First-principles data

| Crystal | Symmetry | Case | Functional | Remark | Result |
|---|---|---|---|---|---|
| Si40N40O20 glass | - | Pd substitutional on Si | hybrid DFT (HSE06) | this method missed its lab check in oxides; a learned potential made the glass; only 3 of 6 sites gave a value | site-to-site standard deviation of the vertical transition level (-1 → 0) relative to the valence band maximum 0.17 eV |
| Tl2HSBr | No. 99 | - | DFT (r2SCAN) | - | computed E_gap 1.58 eV |
| ZrPt2Cu | No. 139 | on the lattice of TiPt2Cu | vdW-DF3-opt2 | - | density of states N(E) averaged over approximately EF ± 0.2 eV 0.346 states/eV per atom; mean magnitude of the group velocity on the Fermi surface 5.968 10⁵ m/s |
| Ca2ZrMoO6 | No. 14 | - | r²SCAN+U | - | E above hull 8 meV/atom; volumetric mass density 4.84 g/cc |
| Na4GaBr5 | No. 87 | - | hybrid DFT (HSE06) | - | lowest optical-branch frequency at the BZ center (negative for an imaginary mode) 38.01 1/cm |
| Ca4ScTe5 | No. 139 | - | r²SCAN+rVV10 | - | Vzz at the Sc nucleus -1.75 ×10²¹ V/m²; Sc-site field-gradient asymmetry parameter 0.00; magnitude of the Sc quadrupole coupling constant 9.30 MHz; highest NQR transition frequency for Sc 1.99 MHz |
| La4CSe3 | P2/c | - | r²SCAN+rVV10 | - | Bader partial charge averaged over La sites 1.59 e; Bader partial charge averaged over C sites -2.12 e; Bader partial charge averaged over Se sites -1.42 e |
| Ba2Fe2Si2C | No. 12 | - | DFT (r2SCAN) | - | electron occupation of the 2p subshell per carbon atom 3.5; DOS-weighted average of E − EF over occupied C 2p states -2.91 eV |
| SrZrWO6 | P-31c | - | hybrid DFT (HSE06) | - | computed E_gap 5.07 eV |
| F-43m zinc sulfide (110)/Pnma strontium metavanadate (101) interface | - | - | r²SCAN+rVV10 | - | work of separation 0.716 J/m2; minimum interfacial distance 1.99 Å; interface dipole potential step ΔV 1.46 eV |
| CoAg3Cu2 | P3m1 | (11-20) surface, 4.1 Å film | BEEF-vdW | - | computed E_gap 0.00 eV |
| Y4Bi2PTe | P2/m | - | r²SCAN+rVV10 | - | C_abs/V of a small sphere in water (400–700 nm) 10 μm²/μm³; C_abs/V of a small sphere in water (700–1350 nm) 6.0 μm²/μm³ |